Ga2AuCu4 (Immm) by r2SCAN meta-GGA -> hull distance 40 meV/atom, cohesive energy of the solid 3.61 eV per atom, total DOS at the Fermi energy 0.31 per eV per atom, bare Sommerfeld coefficient 5.11 mJ/(mol K²), crystal density 10.21 g/cm³, formation energy with SOC -0.090 eV per atom
Ti2CGe MAX phase (P63/mmc) by PBEsol+DMFT -> electronic specific heat coefficient 5.024 mJ/(mol K²) [observed: Sommerfeld coefficient 4.8 mJ/(mol K²) (MAX phase, low-temperature heat capacity)]
TaMnNiO6 (P42nm) by r²SCAN+U -> hull distance 92 meV/atom, total DOS at the Fermi energy 0.05 per eV per atom, bare Sommerfeld coefficient 0.99 mJ/(mol K²), crystal density 7.05 g/cm³, formation energy with SOC -2.070 eV per atom
AlCd2AgSe4 (I-42m) by r²SCAN+rVV10 -> constant-volume heat capacity (Cv, 50 K) 82.4 J/(mol K), constant-volume heat capacity (Cv, 100 K) 137.6 J/(mol K), constant-volume heat capacity (Cv, 200 K) 176.8 J/(mol K), constant-volume heat capacity (Cv, 298 K) 188.0 J/(mol K), constant-volume heat capacity (Cv, 600 K) 196.8 J/(mol K), constant-volume heat capacity (Cv, 1000 K) 198.4 J/(mol K)
TlSiP (R3m) by GGA-PBEsol -> frequency of the lowest Γ-point optical mode (negative values denote imaginary frequencies) 29.60 cm-1, directionally averaged linear coefficient of thermal expansion (CTE) at 300 K 5.197 10⁻⁶/K, linear thermal expansion coefficient perpendicular to the c axis at 300 K 4.704 10⁻⁶/K, c-axis coefficient of thermal expansion (CTE) at 300 K 6.182 10⁻⁶/K, Grüneisen γ(300 K) 0.652, constant-pressure heat capacity at 300 K 66.78 J/(mol K)
AuPd2Ca2 (C2/c) by r2SCAN meta-GGA -> hull distance 12 meV/atom, cohesive energy of the solid 3.92 eV per atom, total DOS at the Fermi energy 0.26 per eV per atom, bare Sommerfeld coefficient 3.10 mJ/(mol K²), crystal density 7.65 g/cm³, formation energy with SOC -0.758 eV per atom
La6AgAl5 (Cmmm) by r2SCAN meta-GGA -> hull distance 87 meV/atom, cohesive energy of the solid 4.05 eV per atom, total DOS at the Fermi energy 0.83 per eV per atom, bare Sommerfeld coefficient 23.5 mJ/(mol K²), crystal density 5.32 g/cm³
MoCaSbO6 (C2/c) by r²SCAN+U -> constant-volume heat capacity (Cv, 50 K) 26.1 J/(mol K), constant-volume heat capacity (Cv, 100 K) 67.5 J/(mol K), constant-volume heat capacity (Cv, 200 K) 131.4 J/(mol K), constant-volume heat capacity (Cv, 298 K) 168.3 J/(mol K), constant-volume heat capacity (Cv, 600 K) 207.0 J/(mol K), constant-volume heat capacity (Cv, 1000 K) 217.8 J/(mol K)